First-principles data

Crystal  Symmetry  Functional  Remark  Result
Y3Pt4Ge4  Immm  r2SCAN  -  magnetic moment per formula unit 0.00 μB
cubic MgPt  P213  r2SCAN  -  net magnetic moment 0.00 μB per formula unit
triclinic La3MoO6  P-1  r2SCAN  -  magnetic moment 0.00 μB per formula unit
(As4SeS2)(As4S3)  P1  r²SCAN+rVV10  -  magnetic moment 0.00 μB/formula unit
orthorhombic Ga3LaO6  Pbca  r2SCAN  -  total spin moment 0.00 μB per formula unit
monoclinic N5SrVZr2  P21/c  r²SCAN+rVV10  -  magnetic moment per formula unit 0.00 μB
ZnFe2O4  R3m  r²SCAN+U  -  total spin moment per formula unit 5.00 μB
cubic BeCsO4V  F-43m  r2SCAN  -  total spin moment 0.00 μB/formula unit
orthorhombic BeNaP  Pnma  r²SCAN+rVV10  -  magnetic moment per formula unit 0.00 μB
hexagonal Hf5TiZr3  P-62m  r2SCAN  -  total spin moment per formula unit 0.00 μB
monoclinic CrS2Ti  P21/m  r2SCAN  -  net magnetic moment per formula unit 0.00 μB
Bi2HgSe4  Cmc21  r²SCAN+rVV10  -  magnetic moment 0.00 μB per formula unit
2H-LiNbSe2  P63/mmc  vdW-DF-cx  -  magnetic moment per formula unit 0.00 μB
triclinic Ba7F48Ir8Pd  P1  r2SCAN  the magnetic order is undecided  magnetic moment 3.74 μB/formula unit
rhombohedral Bi4CuIr7Se11Sn  R3  r²SCAN+rVV10  -  net moment 0.00 μB per formula unit
Sc4CoCu3  P4/mmm  HSE06  doubtful  net moment 0.82 μB per formula unit
monoclinic CuP3Si4  Pc  r2SCAN  -  total spin moment 0.00 μB/formula unit
cubic CIr6Sc2  Fm-3m  r²SCAN+rVV10  -  total spin moment 0.00 μB/formula unit
orthorhombic CaFe3O5  Cmcm  PBEsol  other calculations of this phase find no net moment  net moment per formula unit 10.01 μB
monoclinic Al2Co5Cu3  Pm  vdW-DF  another spin order may be lower  total spin moment per formula unit 6.32 μB
tetragonal FeMn6Ni7  P4/mmm  PW91  another spin order may be lower  magnetic moment per formula unit 30.41 μB
K2Na2B3N3  P321  r2SCAN  -  net moment 0.00 μB per formula unit
trigonal Cl3LiV  P-31m  r²SCAN+U  -  total spin moment 0.00 μB per formula unit
NiAs-type FeN  P63/mmc  r2SCAN  -  total magnetic moment 0.00 μB per formula unit
tetragonal CaN4OY4  I4/mmm  r2SCAN  -  total spin moment 0.00 μB per formula unit
Y4HfN5  I4/m  r2SCAN  -  magnetic moment 0.00 μB per formula unit
tetragonal As2Fe2Lu2N6Nb2SSr3  I4/mmm  r2SCAN  -  magnetic moment 0.00 μB/formula unit
tetragonal BaCo2O5Sr  P4/mbm  r²SCAN+U  -  magnetic moment 0.00 μB per formula unit
B2 CoFe  -  TPSS  -  magnetic moment per formula unit 4.54 μB
Cu2Te3  Immm  r²SCAN+rVV10  -  total magnetic moment 0.00 μB per formula unit
rhombohedral C12Lu2Zr11  R-3m  r2SCAN  -  net magnetic moment per formula unit 0.00 μB
rhombohedral As2BeK4  R-3m  HSE06+D3  -  net moment 0.00 μB/formula unit